Computed values

r²SCAN predicts that Sr2CuZrS5 (Cmc21) (remark: metallic, and in good metals electrons carry most of the heat) has a ratio of bulk modulus to shear modulus of 1.96, a speed of sound (longitudinal) of 4.73 km/s, a transverse wave speed c_T of 2.61 km/s, an average elastic wave velocity v_m of 2.90 km/s, a θ_Debye of 307 K and a minimum phonon thermal conductivity of 0.70 W/(m K). r²SCAN gives rhombohedral La3MgZn8 (R3m) (remark: metallic, and in good metals electrons carry most of the heat) a ratio of bulk modulus to shear modulus of 2.88, a speed of sound (longitudinal) of 3.66 km/s, a transverse wave speed c_T of 1.78 km/s, an average elastic wave velocity v_m of 2.00 km/s, a θ_Debye of 220 K and a minimum phonon thermal conductivity of 0.54 W/(m K). r²SCAN predicts that cubic Sr4AgIn12 (Im-3m) (remark: metallic, and in good metals electrons carry most of the heat) has a ratio of bulk modulus to shear modulus of 1.93, a speed of sound (longitudinal) of 3.24 km/s, a transverse wave speed c_T of 1.79 km/s, an average elastic wave velocity v_m of 2.00 km/s, a θ_Debye of 197 K and a minimum phonon thermal conductivity of 0.42 W/(m K). r2SCAN+U gives Ca2NbMoO6 (P21/c) a ratio of bulk modulus to shear modulus of 1.98, a speed of sound (longitudinal) of 7.64 km/s, a transverse wave speed c_T of 4.20 km/s, an average elastic wave velocity v_m of 4.68 km/s, a θ_Debye of 604 K and a minimum phonon thermal conductivity of 1.7 W/(m K). r2SCAN+rVV10 predicts that monoclinic C14H19N3 (P21) has a ratio of bulk modulus to shear modulus of 2.54, a speed of sound (longitudinal) of 3.75 km/s, a transverse wave speed c_T of 1.91 km/s, an average elastic wave velocity v_m of 2.14 km/s, a θ_Debye of 312 K and a minimum phonon thermal conductivity of 1.0 W/(m K). r²SCAN predicts that TiTaMn4 (F-43m) (remark: metallic, and in good metals electrons carry most of the heat) has a ratio of bulk modulus to shear modulus of 1.38, a speed of sound (longitudinal) of 5.30 km/s, a transverse wave speed c_T of 3.22 km/s, an average elastic wave velocity v_m of 3.55 km/s, a θ_Debye of 444 K and a minimum phonon thermal conductivity of 1.1 W/(m K). r²SCAN gives tetragonal CaLa4Au5 (P4/mmm) (remark: metallic, and in good metals electrons carry most of the heat) a ratio of bulk modulus to shear modulus of 3.02, a speed of sound (longitudinal) of 3.06 km/s, a transverse wave speed c_T of 1.47 km/s, an average elastic wave velocity v_m of 1.65 km/s, a θ_Debye of 165 K and a minimum phonon thermal conductivity of 0.38 W/(m K). r2SCAN+rVV10 gives triclinic C4H6Cl2N2OV (P-1) a ratio of bulk modulus to shear modulus of 1.48, a speed of sound (longitudinal) of 3.47 km/s, a transverse wave speed c_T of 2.07 km/s, an average elastic wave velocity v_m of 2.29 km/s, a θ_Debye of 293 K and a minimum phonon thermal conductivity of 0.78 W/(m K). r²SCAN predicts that tetragonal CaLa4Al5 (P4/mmm) (remark: metallic, and in good metals electrons carry most of the heat) has a ratio of bulk modulus to shear modulus of 2.19, a speed of sound (longitudinal) of 4.18 km/s, a transverse wave speed c_T of 2.23 km/s, an average elastic wave velocity v_m of 2.49 km/s, a θ_Debye of 246 K and a minimum phonon thermal conductivity of 0.53 W/(m K). r²SCAN predicts that orthorhombic Hf2TaGe6 (C222) (remark: metallic, and in good metals electrons carry most of the heat) has a ratio of bulk modulus to shear modulus of 1.31, a speed of sound (longitudinal) of 5.14 km/s, a transverse wave speed c_T of 3.16 km/s, an average elastic wave velocity v_m of 3.49 km/s, a θ_Debye of 404 K and a minimum phonon thermal conductivity of 0.97 W/(m K). r2SCAN+rVV10 predicts that triclinic C22H20CuN4O6 (P-1) has a ratio of bulk modulus to shear modulus of 2.22, a speed of sound (longitudinal) of 3.97 km/s, a transverse wave speed c_T of 2.10 km/s, an average elastic wave velocity v_m of 2.35 km/s, a θ_Debye of 333 K and a minimum phonon thermal conductivity of 1.0 W/(m K). r²SCAN gives cubic Pd2ZnAl (Fm-3m) (remark: metallic, and in good metals electrons carry most of the heat) a ratio of bulk modulus to shear modulus of 3.92, a speed of sound (longitudinal) of 4.98 km/s, a transverse wave speed c_T of 2.17 km/s, an average elastic wave velocity v_m of 2.45 km/s, a θ_Debye of 303 K and a minimum phonon thermal conductivity of 0.89 W/(m K).